Computed values

| crystal | space group | system | theory | remark | result |
|---|---|---|---|---|---|
| SrO(100) with a TbHg(100) overlayer | - | - | r²SCAN+rVV10 | this method failed a lab check: work of separation | work of separation 1.64 J/m² |
| Na2MnCl4 | Pbam | - | r²SCAN+U | - | field gradient Vzz (Na) -0.44 ×10²¹ V/m²; field gradient's asymmetry (Na) 1; quadrupole coupling size (Na) 1.11 MHz; highest NQR line (Na) 0.643 MHz; field gradient Vzz (Mn) -2.34 ×10²¹ V/m²; field gradient's asymmetry (Mn) 0.59 |
| Ti5Al11 intermetallic | P4mm | uniaxially strained by +3.6% along [110] | HSEsol | - | calculated band gap 0.00 eV |
| La11Mn3C18 (lanthanum manganese carbide) | R-3 | - | r2SCAN meta-GGA | - | net moment 0.00 μB/atom |
| Rb2Sb4S7 | P-1 | - | r²SCAN+rVV10 | - | shear modulus 6.6 GPa; Young's modulus 17.8 GPa; Poisson ratio 0.34; density 3.72 g/cm³; hydrostatic bulk modulus 17.8 GPa; universal anisotropy index 3.8 |
| Sr3CdIrO6 (strontium cadmium iridium oxide) | R-3c | calculated at 600 K | r2SCAN meta-GGA | - | lattice thermal conductivity (a) 1.9 W/(m K); lattice thermal conductivity (b) 1.9 W/(m K); lattice thermal conductivity (c) 2.8 W/(m K) |
| Ga3SiCN3 | Pm | - | r2SCAN meta-GGA | - | electron Frohlich coupling 0.483; electron polaron binding 46 meV; electron polaron mass 0.28 m_e; hole Frohlich coupling 0.960; hole polaron binding 93 meV; hole polaron mass 1.1 m_e |
| K1 La1 Mg1 O6 Te1 | R3 | - | r2SCAN meta-GGA | - | net moment 0.00 μB/atom |
| Ru3GaAs2 (ruthenium gallium arsenide) | P212121 | - | r²SCAN+rVV10 | - | volume 14.6 Å³/atom |
| LiSr2Si3 | Fddd | - | r²SCAN with spin–orbit coupling | The undoped crystal's own electrons and holes change the coefficient by 10 μV/K or more up to 10²⁰ per cm³ at 300 K, up to 10²⁰ at 600 K and up to 10²¹ at 900 K, and the second set's often at heavier doping and lower temperature too. Those values, of which some even have their sign reversed, hang on the gap, and on giving electrons and holes the same relaxation time. r2SCAN usually makes a gap too narrow. HSE06 gives these bands no gap | undoped Seebeck coefficient (c, 300 K) 142 μV/K; undoped Seebeck coefficient (c, 600 K) 148 μV/K; undoped Seebeck coefficient (c, 900 K) 127 μV/K |
| Ti3VC3 (titanium vanadium carbide) | Cmcm | - | r2SCAN meta-GGA | - | net moment 0.00 μB/atom |
| Sc6Ga2O | Fm-3m | - | r2SCAN meta-GGA | - | net moment 0.41 μB/atom |